* Sc2CSe (P63/mmc): r2SCAN field gradient Vzz (Sc) 0.40 ×10²¹ V/m², field gradient's asymmetry (Sc) 0.00, quadrupole coupling size (Sc) 2.10 MHz, highest NQR line (Sc) 0.450 MHz, field gradient Vzz (C) 0.27 ×10²¹ V/m², field gradient's asymmetry (C) 0.00
* MoZr2C2 (P4/mbm): PET-OMAD-S (machine-learned potential) (remark: without LO-TO splitting) highest zone-center phonon 577 cm⁻¹
* Sn4MgN5 (Immm): HSE06 formation energy 0.42 eV per atom
* Na2InBiIBr5 (P1): r2SCAN static dielectric constant 16.6
* La2RhZn6 (P-3m1): r2SCAN interband ε2 (3 eV) 12, interband ε2 (5 eV) 5.9
* MoCu6O8 (Pm-3): r2SCAN+U energy above hull 80 meV/atom, density 6.25 g/cm³
* SrGeSn2O6 (Imm2): SevenNet-0+D3(BJ) (machine-learned potential) shear modulus (Hill average) 46.25 GPa, Young's modulus (Hill average) 123.0 GPa, Poisson's ratio (Hill average) 0.330, longitudinal speed of sound in a polycrystal 5.531 km/s, transverse speed of sound in a polycrystal 2.787 km/s, elastic Debye temperature 388.2 K
* Ti2Y2O5Te2 (I4/mmm), at 300 kelvin: r2SCAN+rVV10 (remark: metallic, and in good metals electrons carry most of the heat; the lattice part leaves out scattering by electrons, so may be too high) lattice thermal conductivity 6.0 W/(m K), isotopically pure lattice thermal conductivity 6.0 W/(m K), lattice thermal conductivity in 100 nm grains 4.0 W/(m K), lattice thermal diffusivity 3.1 mm²/s, isochoric heat capacity 1.94 MJ/(m³ K), heat capacity weighted anharmonic linewidth percent of frequency 2.8
* InZr2Mg (P4/mmm), Ga_In defect, substituted fraction x = 1/8: GAM density of states within about 0.4 eV of the Fermi level 0.886 states/eV per atom
* AlHg2CuS4 (I-42m): OFR2 electron effective mass 0.08 electron masses
* PuRb3F7 (Cm): r2SCAN+U magnetic moment 0.36 μB per atom
* GaP (110) covered by PtO2 (010): r2SCAN+rVV10 work of separation 2.03 J/m², shortest distance across 1.64 Å, interface dipole 2.27 eV
* TaTi3C4 (Pm-3m): r2SCAN bulk modulus 286 GPa
* Pd8MnMg2 (C2/m): r2SCAN formation energy -0.45 eV per atom
* CuSb3(PO4)6 (R3): r2SCAN electron mass (along c) 48 m_e
* Pt4IrMg5 (P4/mmm): r2SCAN plasma frequency 5.09 eV, rms Fermi velocity 7.00 ×10⁵ m/s, resistivity times mean free path 15.2 ×10⁻¹⁶ Ω m², lowest plasma frequency 5.03 eV, highest plasma frequency 5.19 eV, resistivity times mean free path along best axis 13.5 ×10⁻¹⁶ Ω m²
* C2H3AgClN (P2_1/m), at p = 6 GPa: G0W0+BSE binding energy of the lowest direct exciton 0.776 eV, energy of the lowest bright exciton 4.098 eV, refractive index at 589 nm with excitons 2.066
* In2WSbO8 (Cmmm): HSE06 volume 12.3 Å³ per atom
* Pt3PdSe4 (P4_2/m): HSE06 computed band gap 0.95 eV
* GaAg2Ba (P6_3/mmc): r2SCAN mean Bader charge (Ba) 1.26 e, mean Bader charge (Ag) -0.55 e, mean Bader charge (Ga) -0.17 e
* MgCdGe2As4 (I-4), (001) surface, ending in half a plane of As over CdGe, from the bulk band edges: r2SCAN+rVV10 surface electron affinity 4.48 eV
* amorphous Si54Na30Zr16 oxide: r2SCAN+rVV10 (remark: a learned potential made the glass; this method failed its lab check; its conductivities tend to be low) Allen-Feldman thermal conductivity at 300 K 0.698 W/(m K), thermal diffusivity at 300 K 0.353 mm²/s
* GaPd7Ge2 (I4/mmm): r2SCAN interband ε2 (3 eV) 10, interband ε2 (5 eV) 6.0
* Fe7H4P6O24 (P-1): r2SCAN+U energy above hull 3 meV/atom, density 3.66 g/cm³